Simulation summary

1. AlWS4 [Pmmm]: PET-OMAD-S (machine-learned potential) softest optical mode frequency at q = 0 (negative if unstable) 36.93 cm^-1
2. monoclinic As2Te3(001) on cubic SrTiO3(100), lattice match 2: r²SCAN+rVV10 work per unit area to separate the interface into two free surfaces 0.403 J m⁻², minimum distance across the interface d_min 1.87 angstrom, interfacial dipole 0.398 eV
3. RbAgSO4 [P31c]: r2SCAN meta-GGA electric field gradient V_zz at Rb -4.33 ×10²¹ V/m², EFG asymmetry parameter η at the Rb site 0.00, magnitude of the Rb quadrupole coupling constant 14.0 MHz, highest ν_NQR(Rb) 6.98 MHz, electric field gradient V_zz at Ag 9.80 ×10²¹ V/m², EFG asymmetry parameter η at the Ag site 0.00
4. AlNb5As2 [I4/mcm]: r2SCAN meta-GGA volume 16.6 Å3/atom
5. AuYBaS3 [Cmcm]: r2SCAN meta-GGA C44 15.6 GPa, C55 25.9 GPa, C66 37.3 GPa
6. BaSe2 [C2/c], holes: r²SCAN + SOC (remark: The undoped crystal's own electrons and holes change the coefficient by 10 μV/K or more up to 10¹⁹ per cm³ at 900 K, and the second set's often at heavier doping and lower temperature too. Those values, of which some even have their sign reversed, hang on the gap, and on giving electrons and holes the same relaxation time. r2SCAN usually makes a gap too narrow. HSE06 gives these bands a gap of 1.58 eV) Seebeck coefficient (1e+18 cm⁻³ doping, 300 K) 651 μV/K, Seebeck coefficient (1e+19 cm⁻³ doping, 300 K) 453 μV/K, Seebeck coefficient (1e+20 cm⁻³ doping, 300 K) 258 μV/K, Seebeck coefficient (1e+21 cm⁻³ doping, 300 K) 82 μV/K
7. R-3c LaCuO3(10-14) on P-4m2 AlInP2(112) [zincblende (110)]: r²SCAN+rVV10 with HSE06 band edges (remark: this method failed a lab check: a barrier's change between two metals on one substrate) n-type Schottky barrier height 1.24 eV, p-type Schottky barrier height 0.943 eV
8. protoenstatite (magnesium metasilicate), electrons: r²SCAN + SOC Seebeck coefficient (1e+18 cm⁻³ doping, 600 K) -479 μV/K, Seebeck coefficient (1e+19 cm⁻³ doping, 600 K) -284 μV/K, Seebeck coefficient (1e+20 cm⁻³ doping, 600 K) -113 μV/K